Task: estimate the r2SCAN meta-GGA result for m-ZrLi$_{2}$O$_{3}$.
Answer: rate of change of the band gap with pressure -11.8 meV/GPa, calculated volumetric deformation potential of the energy gap 1.13 eV, calculated rate of change of the minimum vertical gap with the natural logarithm of volume 0.25 eV and bulk modulus (K) 95.3 GPa

Task: estimate the r2SCAN+rVV10 result for C$_{4}$H$_{16}$Fe$_{3}$N$_{4}$Se$_{4}$ (space group No. 15).
Answer: rate of change of the band gap with pressure -0.6 meV/GPa, calculated volumetric deformation potential of the energy gap 0.01 eV, calculated rate of change of the minimum vertical gap with the natural logarithm of volume 0.01 eV, fractional change in magnetic moment per fractional change in volume 0.17 and bulk modulus (K) 21.9 GPa

Task: estimate the r2SCAN meta-GGA result for YCuZnAs2 (space group P3m1).
Answer: rate of change of the band gap with pressure -23.5 meV/GPa, calculated volumetric deformation potential of the energy gap 2.04 eV, calculated rate of change of the minimum vertical gap with the natural logarithm of volume -1.45 eV and bulk modulus (K) 86.8 GPa

Q: What does r2SCAN+rVV10 give for BiScSe3 (space group P21/m)?
A: The rate of change of the band gap with pressure is -66.3 meV/GPa, the calculated volumetric deformation potential of the energy gap is 2.33 eV, the calculated rate of change of the minimum vertical gap with the natural logarithm of volume is -0.25 eV and the bulk modulus (K) is 35.1 GPa.